Simulation summary

* TiPSe(001) surface in No. 71, 12.0 Å film: v2-sregTM WF 5.3 eV
* (NH4)2PO3F·H2O in P21/c: r2SCAN+rVV10 shifted to the HSE06 gap refractive index n (λ → ∞) 1.46, electronic dielectric constant 2.14, real part of the complex refractive index at 589 nm 1.47, birefringence in the long-wavelength limit 0.009, Δn at 589 nm 0.009, constringence 84
* CaMg2Ge2 in P4/nmm: r2SCAN ε′(633 nm) 13, ε_2 at 633 nm 10
* MgZn2Te3 in Cc: HSE06 theoretical band gap 2.5 eV
* strontium hexafluoroplumbate (SrPbF6) in No. 148: PBEsol lowest ω_opt(Γ) (< 0 if imaginary) 79.40 cm^-1, ε_∞ (isotropic average) 2.845, orientationally averaged refractive index in the long-wavelength limit 1.687, birefringence n_∥ − n_⊥ relative to the optic axis 0.093
* double perovskite strontium iron tungstate: r2SCAN+U electron effective mass m_e* at 9° from c 1.5 m_0, m_e* at 9° from the (100) plane normal 3.4 m_0, conduction-band effective mass along b 3.5 m_0
* ZnGa4Al4 in No. 139: r2SCAN (ρλ)_max (worst transport axis) 6.73 ×10⁻¹⁶ Ω m²
* AgCuZrTe3 in No. 12, holes: r2SCAN + spin-orbit coupling (remark: The undoped crystal's own electrons and holes change the coefficient by 10 μV/K or more up to 10¹⁸ per cm³ at 300 K, up to 10¹⁹ at 600 K and up to 10²⁰ at 900 K, and the second set's often at heavier doping and lower temperature too. Those values hang on the gap, and on giving electrons and holes the same relaxation time. r2SCAN usually makes a gap too narrow. HSE06 gives these bands a gap of 0.54 eV) Seebeck coefficient (1e+18 cm⁻³ doping, 300 K) 392 μV/K, Seebeck coefficient (1e+19 cm⁻³ doping, 300 K) 221 μV/K, Seebeck coefficient (1e+20 cm⁻³ doping, 300 K) 84 μV/K, Seebeck coefficient (1e+21 cm⁻³ doping, 300 K) 34 μV/K
* Sc2Al3 in No. 43: r2SCAN avg. Bader vol. (Sc) 12.7 Å^3, avg. Bader vol. (Al) 23.5 Å^3
* Pd5Au2Bi in No. 139: r2SCAN electronic DOS at the Fermi energy 0.51 per eV per atom
* Na3ReO5 in P3121: r2SCAN Fröhlich α (electrons) 12.4, hole Fröhlich coupling constant 23.5, mean polar LO phonon energy 40 meV
* V4Co5Sb5 in I-4: r2SCAN elastic constant C11 251 GPa, elastic constant C12 101 GPa, elastic constant C13 100 GPa, elastic constant C33 262 GPa, elastic constant C44 72.5 GPa, elastic constant C66 71.6 GPa
* WNi4Al3 in No. 139: r2SCAN+rVV10 formation energy per atom -0.4 eV per atom
* Mg8PdAg2 in No. 12: r2SCAN N_4d(E_F) of Pd in states/(eV·Pd atom) 0.12, N_4d(E_F) of Ag in states/(eV·Ag atom) 0.022
* α-Al2O3 in R-3c, Mg on Al's site: HSE06 total spin moment for q = +1 2 μB, total spin moment for q = 0 1 μB, total spin moment for q = -1 0 μB
* HfAlS in No. 129, on the lattice of HfGaS: r2SCAN+rVV10 DOS within ~0.2 eV of E_F 0.299 states/eV per atom
* Ca3VN3 in Cmcm, S on N's site, site 8g at 0.19 0.62 0.25: r2SCAN with HSE06 band edges number of unpaired electrons in the +1 charge state 0.00, number of unpaired electrons in the 0 charge state 1
* MnIn2AlSe6 in No. 15: r2SCAN+rVV10 Mn 3d orbital occupancy per atom 5.3, manganese 3d band centre (filled states only, Fermi level at zero) -3.48 eV, In 5s orbital occupancy per atom 1.0, indium 5s band centre (filled states only, Fermi level at zero) -6.48 eV, In 5p orbital occupancy per atom 1.6, Al 3p orbital occupancy per atom 1.8
* PZT 75/25 (Pb4Zr3TiO12) in No. 6, free carriers (electrons): r2SCAN + spin-orbit coupling Seebeck coefficient (1e+18 cm⁻³ doping, 600 K) -624 μV/K, Seebeck coefficient (1e+19 cm⁻³ doping, 600 K) -430 μV/K, Seebeck coefficient (1e+20 cm⁻³ doping, 600 K) -259 μV/K, Seebeck coefficient (1e+21 cm⁻³ doping, 600 K) -123 μV/K
* AgSi2BO6 in No. 15: r2SCAN electronic dielectric constant 2.81, ε_ion 3.55, real part of the refractive index 1.68, birefringence δ 0.044, reflectivity below the band gap 0.064, electronic polarizability 10.6 Å³ per formula unit
* KYPo2 in No. 194: r2SCAN lowest ω_opt(Γ) (< 0 if imaginary) 22.89 cm^-1, ε_∞ (isotropic average) 6.758, orientationally averaged refractive index in the long-wavelength limit 2.600, birefringence n_∥ − n_⊥ relative to the optic axis -0.422
* a-Ge37Si31Te32: r2SCAN with HSE06's shift (remark: a learned potential made the glass) RI at 1550 nm 4.461
* K3As4OBr2Cl4F7 in No. 1: HSE06 formation energy per atom -1.8 eV per atom
* amorphous Si63Al27B10 oxide: r2SCAN+rVV10 (remark: a learned potential made the glass) density 2.34 g cm⁻³
* La3In2Ga3O12 in Ia-3d: r2SCAN Pugh's ductility index (B/G) 2.29, longitudinal acoustic velocity 6.08 km/s, speed of sound (transverse waves) 3.19 km/s, mean sound speed 3.57 km/s, Debye temperature T_D 445 K, minimum lattice thermal conductivity κ_min 1.2 W m-1 K-1
* Pb7SnTe8(120) surface in No. 2: r2SCAN+rVV10 surface ionization potential (IP) 4.6 eV
* Ca4In3 in No. 166: r2SCAN In 5s orbital occupancy per atom 1.6, indium 5s band centre (filled states only, Fermi level at zero) -5.18 eV, In 5p orbital occupancy per atom 3.0, indium 5p band centre (filled states only, Fermi level at zero) -1.23 eV
* LiC2O2 in No. 12: r2SCAN energy above the ground-state hull 294 meV/atom, atomisation energy per atom 5.62 eV per atom, density 1.91 g cm⁻³
* Sr2NiTaO6 in No. 225: HSE06 theoretical band gap in one spin channel 4.48 eV
* Ga2AlTe3 in No. 12: r2SCAN+rVV10 average net Bader charge per Ga atom 0.49 e, average net Bader charge per Te atom -0.77 e
* SrLaAgTe2S in No. 63, holes: r2SCAN + spin-orbit coupling maximum power factor divided by relaxation time at 300 K with a Seebeck coefficient magnitude of at least 100 μV/K 6.1 ×10¹⁰ W/(m K² s)
* EuCuP in No. 194: r2SCAN μ_0M_s 1.40 T, degree of spin polarisation at the Fermi energy 96 %